First-principles data

compound, symmetry, method, result
Al1 In1 N10 Sc8, P4/m, MACE-MPA-0 (machine-learned potential), unit cell volume 226.0 Å³; number of formula units Z 1; volume per atom 11.30 Å³
Ba2 In4 O9 Sr1, R32, PBEsol+D3, unit cell volume (hexagonal axes) 730.1 Å³; number of atoms in the cell 48
Pt3 S5 Te1, Cm, HSE06+D3(BJ), unit cell volume 329.5 Å³; number of formula units Z 2; volume per atom 18.30 Å³
half-Heusler yttrium platinum antimonide, -, PBE+D3, unit cell volume (12 atoms) 279.6 Å³
Ba1 Gd2 Ni1 O5, Immm, rigid-ion Morse (force field), unit cell volume (Z = 2) 259.5 Å³; volume per atom 14.42 Å³
Al8 La1 Mg3, P3m1, DFT-PBEsol, unit cell volume 233.3 Å³; number of atoms in the cell 12
CuFeSb, R3m, DFT-PBEsol, unit cell volume (hexagonal axes) 283.6 Å³; number of formula units Z 6
Nb1 Pd1 Si1, P6₃/mmc, SevenNet-0 (machine-learned potential), unit cell volume 91.65 Å³; number of formula units Z 2
face-centered cubic gold, -, SCAN, unit cell volume 68.33 Å³; number of atoms in the cell 4; volume per atom 17.08 Å³
Ba3 P4, Fdd2, DFT-r2SCAN, unit cell volume 1698 Å³; number of atoms in the cell 56
La2 Rh1 Te1, R-3m, DFT-PBEsol, unit cell volume (hexagonal axes) 347.8 Å³; number of formula units Z 3
S1 Se1 Te2 Zr2, P3m1, rVV10, unit cell volume 168.0 Å³; number of formula units Z 1; volume per atom 28.01 Å³